Calculated properties

Task: estimate the r²SCAN result for hexagonal Zr$_{2}$GeTe in P6$_{3}$/mmc, no. 194.
Answer: magnetic moment per formula unit 0.00 μB

Q: What does r²SCAN give for orthorhombic cerium hafnium nitride (CeHf$_{2}$N$_{4}$) in Cmcm, no. 63?
A: The magnetic moment per formula unit is 0.00 μB.

Q: What does r²SCAN give for orthorhombic potassium silver oxide (K$_{3}$AgO$_{2}$) in Ibam, no. 72?
A: The magnetic moment per formula unit is 0.00 μB.

Q: What does PBEsol give for tetragonal calcium ruthenium silicide (Ca$_{4}$RuSi) in P4/nmm, no. 129?
A: The magnetic moment per formula unit is 0.00 μB.

Task: estimate the r²SCAN result for orthorhombic palladium cadmium silicide (Pd$_{2}$CdSi) in Cmcm, no. 63.
Answer: magnetic moment per formula unit 0.00 μB

Q: What does r²SCAN give for cubic cesium potassium magnesium fluoride (Cs$_{2}$KMgF$_{6}$) in Fm$\bar{3}$m, no. 225?
A: The magnetic moment per formula unit is 0.00 μB.

Q: What does r2SCAN+rVV10 give for monoclinic Na$_{2}$B$_{2}$O$_{5}$ in C2, no. 5?
A: The magnetic moment per formula unit is 0.00 μB.

Q: What does r²SCAN give for monoclinic Ta-Rh-Pt compound Ta$_{4}$RhPt$_{7}$ in C2, no. 5?
A: The magnetic moment per formula unit is 0.00 μB.